ordered SrCd0.5Zn0.5OS in P3m1; DFT-r2SCAN; entropy of lattice vibrations at 50 K: 14.0 J/(mol K); entropy of lattice vibrations at 100 K: 41.6 J/(mol K); entropy of lattice vibrations at 200 K: 88.4 J/(mol K); entropy of lattice vibrations at 298 K: 122.0 J/(mol K); entropy of lattice vibrations at 600 K: 187.6 J/(mol K); entropy of lattice vibrations at 1000 K: 237.6 J/(mol K)
Ba5Nb3O3F20 in P6_3/m; DFT-r2SCAN; entropy of lattice vibrations at 50 K: 96 J/(mol K); entropy of lattice vibrations at 100 K: 279 J/(mol K); entropy of lattice vibrations at 200 K: 601 J/(mol K); entropy of lattice vibrations at 298 K: 849 J/(mol K); entropy of lattice vibrations at 600 K: 1339 J/(mol K); entropy of lattice vibrations at 1000 K: 1724 J/(mol K)
TlDySe2 in R-3m; r2SCAN+rVV10; entropy of lattice vibrations at 50 K: 38.4 J/(mol K); entropy of lattice vibrations at 100 K: 86.0 J/(mol K); entropy of lattice vibrations at 200 K: 147.6 J/(mol K); entropy of lattice vibrations at 298 K: 186.0 J/(mol K); entropy of lattice vibrations at 600 K: 255.2 J/(mol K); entropy of lattice vibrations at 1000 K: 305.6 J/(mol K)
Ti5Si4 in P4_12_12; DFT-r2SCAN; entropy of lattice vibrations at 50 K: 5.4 J/(mol K); entropy of lattice vibrations at 100 K: 35.1 J/(mol K); entropy of lattice vibrations at 200 K: 118.8 J/(mol K); entropy of lattice vibrations at 298 K: 189.9 J/(mol K); entropy of lattice vibrations at 600 K: 333.0 J/(mol K); entropy of lattice vibrations at 1000 K: 444.6 J/(mol K)